Calculated properties

Mg4ZnS5 (R-3m)
functional: r²SCAN
cell volume V (hexagonal axes): 517.5 Å³
number of atoms in the cell: 30

PbGaIr2 (No. 187)
functional: PET-OMAD-S (machine-learned potential)
conventional cell volume: 74.07 Å³
number of atoms in the cell: 4

Cd6S5Se (No. 156)
functional: GGA-PBE
unit cell volume: 317.6 Å³
number of atoms in the cell: 12
volume per atom: 26.47 Å³

MnGe4Se5 (No. 79)
functional: r²SCAN
remark: not the ground state
cell volume (20 atoms): 450.6 Å³
volume per atom: 22.53 Å³